First-principles data

F6 Hg1 Sc1 Tl1 in P312; r²SCAN; electrons per atom (filled shells, Sc 3d): 1.0; band centre from the valence band top (filled shells, Sc 3d): -3.39 eV; electrons per atom (filled shells, F 2p): 5.6; band centre from the valence band top (filled shells, F 2p): -2.76 eV
orthorhombic Sb2Se3 (100) on top of rhombohedral Al2O3 (0001); r2SCAN+rVV10 with HSE06 band edges; valence offset (film less substrate): 1.33 eV; conduction offset (film less substrate): -5.53 eV
BaSrMgP2 in Cmc21; r2SCAN+rVV10 and r2SCAN; electron Frohlich coupling: 0.975; electron polaron binding: 33 meV; electron polaron mass: 0.47 m_e; hole Frohlich coupling: 1.29; hole polaron binding: 43 meV; hole polaron mass: 1.0 m_e
Ba1 H1 S2 Sc1 in P4/mmm; HSE; calculated band gap: 2.34 eV
Fe1 Mn1 O8 P2 in Pmc21; r2SCAN+U and HSE06 (remark: signs depend on the cell's orientation); piezoelectric strain coefficient (d15): -5.2 pC/N; piezoelectric strain coefficient (d24): 5.7 pC/N; piezoelectric strain coefficient (d31): 0.3 pC/N; piezoelectric strain coefficient (d32): 1.8 pC/N; piezoelectric strain coefficient (d33): 0.4 pC/N
Cu1 Ga3 Y2 in Pmm2; r²SCAN; elastic constant (C44): 70.0 GPa; elastic constant (C55): 64.2 GPa; elastic constant (C66): 64.5 GPa
Y8Ge3PTe4 in R-3m; r2SCAN+rVV10; unscreened plasma energy of free electrons: 2.70 eV; least unscreened plasma energy over polarisations: 2.47 eV; lowest plasmon: 0.71 eV; width of clear window above plasmon: 0.01 eV; sunlight absorbed by an opaque piece: 64 %; daylight through a 10 nm film: 41 %
Cu4 In1 Y1 in F-43m, Cu–In antisite pair, charge: 0; r²SCAN; energy to exchange two nearby atoms: 1.13 eV
spinel MnFe2O4 in Fd-3m; revPBE+D3 (remark: D3 may have made this false); magnetic moment: 0.71 μB/atom [measured: saturation moment per atom 0.657 μB (spinel, approximate)]
Sn2 Te5 in C2/m; HLE17; calculated band gap: 0.67 eV
Ca1 Ga2 Mg2 in C2/m; r²SCAN; field gradient Vzz (Ca): 2.58 ×10²¹ V/m²; field gradient's asymmetry (Ca): 0.34; quadrupole coupling size (Ca): 2.55 MHz; highest NQR line (Ca): 0.540 MHz; field gradient Vzz (Mg): -1.18 ×10²¹ V/m²; field gradient's asymmetry (Mg): 0.18
Au2 Ti1 V5 in P-4m2; r²SCAN; states at the Fermi level: 0.91 per eV per atom
Be2Fe on AlN(0001); r2SCAN with HSE06 band edges (remark: this method failed its lab check); electron barrier: 2.74 eV; hole barrier: 2.87 eV
Mg4 Pt1 Y1 in Pmma; r²SCAN; volume: 22.4 Å³/atom
Hf1 O7 Si2 V1 in C2, 4.5 GPa; GGA-PBEsol; largest spin moment on one atom: 2.255 μB
Co2 Sc2 Sn1 in Cmmm; r²SCAN; bulk modulus: 97 GPa
SbH2Cl6 in C2/c; r2SCAN+rVV10; energy above hull: 63 meV/atom; cohesive energy: 2.47 eV/atom; density: 2.62 g/cm³; formation energy with spin-orbit coupling: -0.761 eV/atom
SiH glass (atomic ratio Si:H = 66:34, density 2.218 g/cm³); r2SCAN+rVV10 (remark: a learned potential made the glass); Cahill-Pohl minimum thermal conductivity at 300 K: 1.2 W/(m K); Cahill-Pohl minimum thermal conductivity at high temperature: 1.5 W/(m K); longitudinal speed of sound: 7.24 km/s; transverse speed of sound: 4.05 km/s
In1 S3 Sn1 in P-31m; HSE; calculated least direct gap: 1.85 eV; calculated band gap with spin-orbit coupling: 1.01 eV; calculated least direct gap with spin-orbit coupling: 1.83 eV
Cs2Tl2Se3 in C2/m; r2SCAN+rVV10; formation energy: -0.84 eV/atom
LaTi2O5 in Pmmn; r2SCAN+U; mean Bader basin volume (La): 18.1 Å³; mean Bader basin volume (Ti): 8.2 Å³; mean Bader basin volume (O): 14.7 Å³
Co2 Mg3 Rh2 Ti1 in P-4m2; optB88-vdW (remark: doubtful: it includes the strain energy of another functional's geometry); energy of mixing from Mg3TiRh4 and Mg3TiCo4 in the P4/mmm structure: 12.21 meV/atom
In1 Mg3 Pt4 in I4/mmm; r²SCAN; formation energy: -0.84 eV/atom
Al1 Ga1 Rb2 S4 in Pm, superlattice with a 2 + 2 repeat; GGA-PBEsol (remark: doubtful); hole mass (harmonic mean over directions): 2.011 m_e
Ca4Ta2O9 in P63/m; r²SCAN; electron mass (in the ab plane): 1.6 m_e; electron mass (along c): 10 m_e
C2 Cr2 Y1 in Fddd; r²SCAN; interband ε2 (3 eV): 11; interband ε2 (5 eV): 11
P1 Sc5 Te5 in C2/m; r2SCAN+rVV10; states at Fermi level with spin-orbit coupling: 0.45 per eV per atom
Ag1 Ba1 O3 Y1 in P21/m; r²SCAN; electrons per atom (filled shells, O 2p): 5.1; band centre from the valence band top (filled shells, O 2p): -1.75 eV
Be1 K1 O4 P1 in Pna21, N_O, 4a site at (0.25, 0.04, 0.23); r2SCAN with HSE06 band edges; unpaired electrons (charge +2): 1; unpaired electrons (charge +1): 0.00; unpaired electrons (charge 0): 1; unpaired electrons (charge -1): 0.00
Co1 Cr1 Ni1 in Imm2; r²SCAN; volume: 11.3 Å³/atom
Cs1 H1 O4 S1 in P21/c; r²SCAN; elastic constant (C46): 3.4 GPa
Hf3 Ni4 V1 in P4/mmm; N12; formation energy: -0.27 eV/atom